Crystal; Space group; Functional; vL (polycrystal) [km s⁻¹]; Speed of sound (shear waves, polycrystal) [km s⁻¹]; Debye characteristic temperature from elastic data [K]
Hf2ZrVN2; Pm; PBEsol; 5.757; 3.188; 439.0